DFT results

Within r²SCAN, Ca2Pd4GaSi3 (calcium palladium gallium silicide) (space group #115) is found to have a width of the hyperbolic frequency range of 0.00 eV and an average interband ε₂ between 800 and 2500 nm of 38.
the W-Co-Ru compound WCoRu2 (space group #123) was studied in r²SCAN, where its width of the hyperbolic frequency range equals 0.00 eV and its average interband ε₂ between 800 and 2500 nm equals 61.